Task: estimate the r²SCAN with HSE06 band edges result for Si(B) in cristobalite-type BPO4.
Answer: unpaired electrons (charge +1) 0.00, unpaired electrons (charge -1) 0.00, unpaired electrons (charge -2) 1 and unpaired electrons (charge -3) 0.00

Task: estimate the r²SCAN+U result for sodium strontium iron fluoride (NaSrFeF6) (space group P2_12_12_1).
Answer: effective density of valence states at 300 K 1.5e+21 per cm³, distance to the next valence band of its spin 0.00 eV and distance to the valence top of the other spin 0.86 eV

Task: estimate the PBEsol result for Li2GaBO4 (space group I-4).
Answer: computed band gap 4.6 eV

Q: What does r²SCAN+rVV10 give for C7H10N2 (space group P21/c)?
A: The formation energy is -0.1 eV/atom.

Q: What does r²SCAN give for La2Ag3Al4Sn intermetallic (space group P-4m2)?
A: The states at the Fermi level is 0.37 per eV per atom.

Q: What does r²SCAN give for magnesium platinum phosphide (MgPt5P) (space group P4/mmm)?
A: The highest phonon frequency is 333 cm-1, the mean phonon frequency is 163 cm-1, the Debye temperature of the mean phonon frequency is 313 K, the widest phonon gap is 54 cm-1, the zero point energy is 30.3 meV/atom and the isochoric specific heat at 298 K is 0.159 J/(g K).

Q: What does r²SCAN give for Zr2RhAu3 (space group P4mm)?
A: The mean Bader charge (Zr) is 1.80 e, the mean Bader charge (Rh) is -0.86 e and the mean Bader charge (Au) is -0.91 e.

Task: estimate the r²SCAN+rVV10 result for potassium lanthanum chloride (K2LaCl5) (space group Pnma) (for T = 300 K).
Answer: lattice thermal conductivity 0.77 W/(m K), isotopically pure lattice thermal conductivity 0.77 W/(m K), lattice thermal conductivity in 100 nm grains 0.68 W/(m K), lattice thermal diffusivity 0.53 mm²/s, isochoric heat capacity 1.45 MJ/(m³ K) and heat capacity weighted anharmonic linewidth percent of frequency 4.6

Q: What does PBEsol give for Fe2Pt7 intermetallic (space group P-31m) (+1% [0001] uniaxial strain)?
A: The mean transverse strain is -0.298 %.

Task: estimate the r²SCAN+rVV10 result for MnGa2TeSe3 (space group P1).
Answer: elastic constant (C44) 30.7 GPa, elastic constant (C55) 31.3 GPa, elastic constant (C66) 25.9 GPa, elastic constant (C14) 1.4 GPa, elastic constant (C15) -3.5 GPa and elastic constant (C16) 4.2 GPa

Q: What does r²SCAN give for MoRu5 intermetallic (space group Cm)?
A: The elastic constant (C44) is 174 GPa, the elastic constant (C55) is 197 GPa, the elastic constant (C66) is 179 GPa, the elastic constant (C15) is -24.0 GPa, the elastic constant (C25) is 6.0 GPa and the elastic constant (C35) is -5.8 GPa.

Task: estimate the r²SCAN result for Sc6SbAs2Te3 (space group C2/m).
Answer: colour CIELAB (L*) 64, colour CIELAB (a*) 0.00, colour CIELAB (b*) -1 and colour CIELAB (C*) 1

Task: estimate the r²SCAN result for Mg2PdCuGa4 intermetallic (space group Amm2).
Answer: interband ε2 (0.5 eV) 96, interband ε2 (0.75 eV) 57, interband ε2 (1 eV) 41, interband ε2 (1.25 eV) 34, interband ε2 (1.5 eV) 29 and interband ε2 (2 eV) 22

Q: What does r²SCAN+U+rVV10 give for Na6FeBr2Cl6 (space group Fm-3m)?
A: The nearest neighbours (Fe–Cl) is 2.53 Å and the nearest neighbours (Na–Br) is 2.82 Å.

Q: What does r²SCAN+rVV10 and HSE06 give for NbP2Se6 (space group P1)?
A: The strongest infrared line is 443 cm-1, the strongest infrared line's intensity is 788 km/mol, the total infrared intensity is 2890 km/mol and the highest polar longitudinal frequency is 499 cm-1.

Task: estimate the r²SCAN+rVV10 result for Ba2SrCa3Te6 (space group C2/m).
Answer: energy above hull 24 meV/atom, cohesive energy 4.32 eV/atom, density 4.75 g/cm³ and formation energy with spin-orbit coupling -1.976 eV/atom